Computed values

Crystal & Space group & Theory & Remark & Net moment per formula unit [μB] \\
\hline
LuAlTe3 & Pnma, orthorhombic & HSE06+D3 & - & 0.00 \\
MgZnS2 & P-4m2, tetragonal & DFT-HSE06 & - & 0.00 \\
Mn2AlB2 MAB phase & Cmmm, orthorhombic & DFT (LDA) & other calculations of this phase find no net moment & 0.61 \\
SrPdSn3 & I4mm & DFT-PBEsol & - & 0.00 \\
Sr2FeNbO6 & Fm-3m & DFT-r2SCAN & not the ground state; doubtful: two programs disagree under PBEsol & 5.0 \\
Mn3SiC & I4/mcm, tetragonal & DFT-r2SCAN & - & 7.18 \\
CdZnTeI2 & Imm2, orthorhombic & DFT-r2SCAN & - & 0.00 \\
YCuS2 & I-42d & DFT-r2SCAN & - & 0.00 \\
SrNdPd2As2 & Imm2 & DFT-HSE06 & another spin order may be lower & 3.02 \\
AcInTe & P4/nmm, tetragonal & DFT-PBEsol & - & 0.00 \\
Rb2Li3VO4 & Ibam & PBE+U & another spin order may be lower & 2.0 \\
HfGeTe4 & Pmn2_1, orthorhombic & HSE06+D3 & - & 0.00 \\